First-principles data

Task: estimate the DFT (r2SCAN) result for Ag2Au5Sb in Cmmm.
Answer: electrons per atom (filled shells, Sb 5p) 3.5 and band centre from the Fermi level (filled shells, Sb 5p) -4.05 eV

Q: What does hybrid DFT (HSE06) give for the (0 0 1) surface plane of tetragonal Sc5Sb4S in I4/mmm, No. 139 (14.2 Å thick layer)?
A: The calculated band gap is 0.00 eV.

Q: What does DFT (r2SCAN) give for trigonal Sc2Ni12Si7 in P-3, No. 147?
A: The interband ε2 (0.5 eV) is 78, the interband ε2 (0.75 eV) is 65, the interband ε2 (1 eV) is 43, the interband ε2 (1.25 eV) is 26, the interband ε2 (1.5 eV) is 20 and the interband ε2 (2 eV) is 18.

Task: estimate the DFT (r2SCAN) result for the (001) surface of HfNb4Mo in Pmma.
Answer: surface energy 2.23 J/m2

Task: estimate the DFT (r2SCAN) result for cubic CaTi7Co16Ge8 in Fm-3m, No. 225.
Answer: magnetic moment 0.44 μB/atom

Task: estimate the DFT (r2SCAN) result for tetragonal ordered Mg0.5Zn0.5Rh2Al in P4/mmm, No. 123.
Answer: elastic constant (C11) 330 GPa, elastic constant (C12) 112 GPa, elastic constant (C13) 125 GPa, elastic constant (C33) 314 GPa, elastic constant (C44) 109 GPa and elastic constant (C66) 95.7 GPa

Q: What does DFT (r2SCAN) give for hexagonal ZrTa2B6 in P6/mmm, No. 191?
A: The plasma frequency is 7.66 eV, the rms Fermi velocity is 9.34 ×10⁵ m/s, the resistivity times mean free path is 8.03 ×10⁻¹⁶ Ω m², the lowest plasma frequency is 7.58 eV, the highest plasma frequency is 7.82 eV and the resistivity times mean free path along best axis is 7.61 ×10⁻¹⁶ Ω m².

Q: What does r2SCAN+rVV10 give for R-3m PtCoO2(0001) on P21/m V2O5(001) (remark: this method failed a lab check: work of separation)?
A: The work of separation is 1.44 J/m².

Q: What does r2SCAN shifted to the HSE06 gap give for triclinic CaH2Br2 in P-1, No. 2?
A: The refractive index at 589 nm (at 51° from c) is 1.73, the refractive index at 589 nm (at 41° from c) is 1.76 and the refractive index at 589 nm (at 37° from b) is 1.80.

Task: estimate the DFT (r2SCAN) result for the (10-10) surface plane of rhombohedral PtAl4Si in R-3m, No. 166 (7.3 Å thick layer).
Answer: mean distance to the nearest neighbour 2.491 Å, distance between the film's outermost nuclei 6.096 Å and shortest distance between two atoms 2.411 Å

Q: What does hybrid DFT (HSE06) give for a defect pair of a fluorine interstitial and a hydrogen interstitial in monoclinic InGaZnO4 in P2/m, No. 10 (ordered alloy structure) (remark: F_i can rearrange into a lower defect)?
A: The binding energy (positive if they attract) (F_i(0) + H_i(+1) → F_i–H_i(+1)) is 0.41 eV and the binding energy (positive if they attract) (F_i(-1) + H_i(+1) → F_i–H_i(0)) is 0.76 eV.

Q: What does r2SCAN with HSE06 band edges give for a magnesium substitutional on gallium in cubic ordered Ga0.875Al0.125P in F-43m, No. 216 (at (x, y, z) = (0.0, 0.25, 0.25), Wyckoff 24g)?
A: The transition level above valence band (0/-1) is 0.07 eV and the transition level below conduction band (0/-1) is 2.20 eV.

Q: What does DFT (r2SCAN) give for cubic VW2Mo in Fm-3m, No. 225?
A: The states at the Fermi level per eV per atom of its element (V 3d) is 0.47, the states at the Fermi level per eV per atom of its element (W 5d) is 0.28 and the states at the Fermi level per eV per atom of its element (Mo 4d) is 0.29.

Q: What does DFT (PBEsol) give for orthorhombic LaTaO4 (+3% equibiaxial strain in (100), other strain components zero)?
A: The energy relative to the unstrained cell is 18.09 meV/atom and the mean in-plane stress, positive in tension is 6.577 GPa.

Q: What does DFT (r2SCAN) give for HfAuZn in P63/mmc?
A: The mean Bader charge (Hf) is 1.46 e, the mean Bader charge (Au) is -1.47 e and the mean Bader charge (Zn) is 0.02 e.

Q: What does r2SCAN+rVV10 give for amorphous Ge46Te54 (remark: a learned potential made the glass; this method failed its lab check; its conductivities tend to be low)?
A: The Allen-Feldman thermal conductivity (600 K) is 0.181 W/(m K).